DFT results

Crystal  Space group  Method  Result  observed
Gd3ReO8  P21/c, No. 14  DFT-r2SCAN  Neel temperature 3.6 K; mean field temperature 7.6 K; Curie Weiss temperature -9.9 K; magnon bandwidth 0.59 meV; fastest magnon speed 0.14 km/s; slowest magnon speed 0.07 km/s  -
Ni2Rh3Ir  P4/mmm, No. 123  DFT-r2SCAN  Neel temperature 612 K; mean field temperature 984 K; Curie Weiss temperature 891 K; magnon bandwidth 1100 meV  -
KGd(CO3)2  C2/c  DFT-r2SCAN  Neel temperature 0.45 K; mean field temperature 0.96 K; Curie Weiss temperature -1.2 K; magnon bandwidth 0.078 meV; fastest magnon speed 0.039 km/s; slowest magnon speed 0.02 km/s  -
Na5NiO2(CO3)  Pmm2  r²SCAN+U  Neel temperature 5.2 K; mean field temperature 13 K; Curie Weiss temperature -14 K; magnon bandwidth 6.9 meV; fastest magnon speed 4.1 km/s  -
Cd2Mn2O7  P-1, No. 2  r²SCAN+U  Neel temperature 22 K; mean field temperature 50 K; Curie Weiss temperature 24 K; magnon bandwidth 22 meV; fastest magnon speed 2.3 km/s; slowest magnon speed 0.63 km/s  -
V2MoTe6  C2/m, No. 12  DFT-r2SCAN  Neel temperature 102 K; mean field temperature 206 K; Curie Weiss temperature -168 K  -
PdSc3O6  R-3, No. 148  DFT-r2SCAN  Neel temperature 2.3 K; mean field temperature 3.9 K; Curie Weiss temperature -6.5 K; magnon bandwidth 1.1 meV; fastest magnon speed 0.64 km/s; slowest magnon speed 0.10 km/s  -
cubic CsMnF3  -  r²SCAN+U  Neel temperature 56 K; mean field temperature 79 K; Curie Weiss temperature -88 K; magnon bandwidth 8.2 meV; fastest magnon speed 3.1 km/s  CsMnF3 (P63/mmc): Néel temperature 53.5 K (initial magnetic susceptibility), Curie-Weiss temperature -91 K